Mg4MnTe5 in I-4 | r²SCAN+rVV10 | vibrational Helmholtz free energy at 50 K 27 meV/atom | vibrational Helmholtz free energy at 100 K 21 meV/atom | vibrational Helmholtz free energy at 200 K -3 meV/atom | vibrational Helmholtz free energy at 298 K -38 meV/atom | vibrational Helmholtz free energy at 600 K -189 meV/atom | vibrational Helmholtz free energy at 1000 K -448 meV/atom
TiSi (titanium monosilicide) in Cmcm, orthorhombic | r2SCAN | vibrational Helmholtz free energy at 50 K 55 meV/atom | vibrational Helmholtz free energy at 100 K 54 meV/atom | vibrational Helmholtz free energy at 200 K 46 meV/atom | vibrational Helmholtz free energy at 298 K 30 meV/atom | vibrational Helmholtz free energy at 600 K -59 meV/atom | vibrational Helmholtz free energy at 1000 K -235 meV/atom
TlGaTe2 in I4/mcm | r²SCAN+rVV10 | vibrational Helmholtz free energy at 50 K 15 meV/atom | vibrational Helmholtz free energy at 100 K 5 meV/atom | vibrational Helmholtz free energy at 200 K -30 meV/atom | vibrational Helmholtz free energy at 298 K -76 meV/atom | vibrational Helmholtz free energy at 600 K -263 meV/atom | vibrational Helmholtz free energy at 1000 K -571 meV/atom
CaCdGe in P-62m, hexagonal | r2SCAN | vibrational Helmholtz free energy at 50 K 24 meV/atom | vibrational Helmholtz free energy at 100 K 19 meV/atom | vibrational Helmholtz free energy at 200 K -4 meV/atom | vibrational Helmholtz free energy at 298 K -39 meV/atom | vibrational Helmholtz free energy at 600 K -189 meV/atom | vibrational Helmholtz free energy at 1000 K -448 meV/atom
MnGa2O4 in Fd-3m | r²SCAN+U | vibrational Helmholtz free energy at 50 K 67 meV/atom | vibrational Helmholtz free energy at 100 K 66 meV/atom | vibrational Helmholtz free energy at 200 K 59 meV/atom | vibrational Helmholtz free energy at 298 K 44 meV/atom | vibrational Helmholtz free energy at 600 K -37 meV/atom | vibrational Helmholtz free energy at 1000 K -200 meV/atom
CuMnInSe3 in Cm | r²SCAN+rVV10 | vibrational Helmholtz free energy at 50 K 25 meV/atom | vibrational Helmholtz free energy at 100 K 20 meV/atom | vibrational Helmholtz free energy at 298 K -40 meV/atom | vibrational Helmholtz free energy at 600 K -191 meV/atom | vibrational Helmholtz free energy at 1000 K -452 meV/atom
AuCu3-type ScIn3 in Pm-3m | r2SCAN | vibrational Helmholtz free energy at 50 K 20 meV/atom | vibrational Helmholtz free energy at 100 K 14 meV/atom | vibrational Helmholtz free energy at 200 K -13 meV/atom | vibrational Helmholtz free energy at 298 K -52 meV/atom | vibrational Helmholtz free energy at 600 K -215 meV/atom | vibrational Helmholtz free energy at 1000 K -491 meV/atom
KFeS2 in C2/c | r2SCAN | vibrational Helmholtz free energy at 50 K 34 meV/atom | vibrational Helmholtz free energy at 100 K 30 meV/atom | vibrational Helmholtz free energy at 200 K 10 meV/atom | vibrational Helmholtz free energy at 298 K -20 meV/atom | vibrational Helmholtz free energy at 600 K -155 meV/atom | vibrational Helmholtz free energy at 1000 K -392 meV/atom
SnAs2O4 in P21/c | r2SCAN | vibrational Helmholtz free energy at 50 K 59 meV/atom | vibrational Helmholtz free energy at 100 K 56 meV/atom | vibrational Helmholtz free energy at 200 K 42 meV/atom | vibrational Helmholtz free energy at 298 K 19 meV/atom | vibrational Helmholtz free energy at 600 K -85 meV/atom | vibrational Helmholtz free energy at 1000 K -280 meV/atom
BaAu2F8 in I422 | r2SCAN | vibrational Helmholtz free energy at 50 K 46 meV/atom | vibrational Helmholtz free energy at 100 K 41 meV/atom | vibrational Helmholtz free energy at 200 K 22 meV/atom | vibrational Helmholtz free energy at 298 K -7 meV/atom | vibrational Helmholtz free energy at 600 K -133 meV/atom | vibrational Helmholtz free energy at 1000 K -357 meV/atom
Ag<sub>2</sub>BaSe<sub>2</sub>SiTe<sub>2</sub> in C2, monoclinic | r²SCAN+rVV10 | vibrational Helmholtz free energy at 50 K 22 meV/atom | vibrational Helmholtz free energy at 100 K 13 meV/atom | vibrational Helmholtz free energy at 200 K -18 meV/atom | vibrational Helmholtz free energy at 298 K -59 meV/atom | vibrational Helmholtz free energy at 600 K -231 meV/atom | vibrational Helmholtz free energy at 1000 K -519 meV/atom
AuRbS in Cmcm, orthorhombic | r²SCAN+rVV10 | vibrational Helmholtz free energy at 50 K 22 meV/atom | vibrational Helmholtz free energy at 100 K 14 meV/atom | vibrational Helmholtz free energy at 200 K -17 meV/atom | vibrational Helmholtz free energy at 298 K -59 meV/atom | vibrational Helmholtz free energy at 600 K -230 meV/atom | vibrational Helmholtz free energy at 1000 K -516 meV/atom